First-principles data

Crystal	Symmetry	Functional	Remark	Result
MgLa4V3O12	P-1	PBE+U	another spin order may be lower	net moment 3.0 μB/formula unit
triclinic CaLaFeWO6	#1	r2SCAN+U+rVV10	-	total magnetic moment 0.00 μB/formula unit
orthorhombic Ag4AuSbTe4	#36	r2SCAN+rVV10	-	net moment per formula unit 0.00 μB
rhombohedral Sc2RuBiO6	#146	DFT (PBE)	another spin order may be lower	net magnetic moment per formula unit 0.99 μB
KCa2Ta3O10	P21/m	DFT (r2SCAN)	-	net moment per formula unit 0.00 μB
cubic YTiF6	#225	r2SCAN+SOC	another spin order may be lower	net moment 1.00 μB/formula unit
CoCu	P-6m2	DFT (LDA)	-	net magnetic moment per formula unit 1.53 μB
rhombohedral CsAl3Sb2Te2	#160	HSE06+D3	-	net moment per formula unit 0.00 μB